DFT results

Task: estimate the DFT-r2SCAN result for D022 NbAl3.
Answer: cell volume per atom 15.7 A^3/atom

Task: estimate the PET-MAD-S 1.6 (machine-learned potential) result for Ra2LuBiO6 (#225) (remark: without LO-TO splitting).
Answer: highest Γ-point phonon frequency 656 1/cm

Q: What does DFT-HSE06 give for β-HfNBr (#166)?
A: The computed minimum direct band gap is 3.49 eV, the computed energy gap including spin-orbit interaction is 2.76 eV and the computed smallest direct gap including spin–orbit coupling (SOC) is 3.47 eV.

Q: What does DFT-r2SCAN give for AlTiTaO6 (#163)?
A: The conduction-band density-of-states effective mass is 2.7 mₑ, the effective density of states in the conduction band at 300 K is 1.1e+20 cm^-3, the gap to the next-higher conduction band is 0.28 eV, the effective mass (holes) is 1.1 mₑ, the mh* (DOS) is 1.6 mₑ and the Nv at 300 K is 5e+19 cm^-3.

Q: What does HSE06 with spin-orbit coupling give for Sc4GeSe3 (I4/mmm)?
A: The computed band gap is 0.00 eV.

Task: estimate the DFT-r2SCAN result for AgCoSe4 (#10).
Answer: reflectance at 450 nm 44 %, reflectance at 550 nm 46 %, reflectance at 633 nm 54 % and reflectance at 650 nm 55 %

Task: estimate the DFT-r2SCAN result for Bi6Se4S2Te3 (#2).
Answer: computed band gap 1.27 eV

Q: What does DFT-r2SCAN give for LaIr2O6 (#162)?
A: The largest local spin moment inside an integration sphere is 0.63 Bohr magnetons.

Q: What does r2SCAN+rVV10 give for the (001) surface of Rb2ZnBr4 (P21/c) (ending in Br over Rb, from the bulk band edges)?
A: The conduction band minimum below the vacuum level is 1.99 eV.

Task: estimate the DFT-r2SCAN result for SrGaOsO6 (#149).
Answer: Ga quadrupolar coupling constant CQ (absolute value) 2.81 MHz, highest Ga NQR frequency 1.48 MHz, electric field gradient (EFG) Vzz at oxygen nuclei 5.33 ×10²¹ V/m², O quadrupolar asymmetry parameter ηQ 0.60, O quadrupolar coupling constant CQ (absolute value) 3.30 MHz and highest O NQR frequency 0.932 MHz

Task: estimate the DFT-HSE06 result for the complex formed by Ga-site B and N-site As in GaN.
Answer: pairing energy (As_N^{+} + B_Ga^{+} ⇌ (As_N–B_Ga)^{2+}, energy cost of separating the pair) 1.63 eV, pairing energy (As_N^{+} + B_Ga^{0} ⇌ (As_N–B_Ga)^{+}, energy cost of separating the pair) 1.19 eV and pairing energy (As_N^{0} + B_Ga^{0} ⇌ (As_N–B_Ga)^{0}, energy cost of separating the pair) 0.96 eV

Q: What does DFT-r2SCAN give for ScAg4In (P6/mmm)?
A: The cell volume per atom is 19.2 A^3/atom.

Task: estimate the DFT-r2SCAN result for Ca3Pd2Zn2 (Pbcm).
Answer: E_f -0.58 eV atom⁻¹

Q: What does DFT-r2SCAN give for SrCa4Rh (#71)?
A: The σ_abs/V for a small spherical nanoparticle in water at λ = 400–700 nm is 52 μm²/μm³ and the σ_abs/V for a small spherical nanoparticle in water at λ = 700–1350 nm is 8.2 μm²/μm³.

Q: What does r2SCAN+rVV10 give for Tl2ZrBr6 (R-3)?
A: The cell volume per atom is 31.7 A^3/atom.

Task: estimate the DFT-r2SCAN result for Sc5Au4Sn (P4/mmm).
Answer: DOS at the Fermi level 0.67 per eV per atom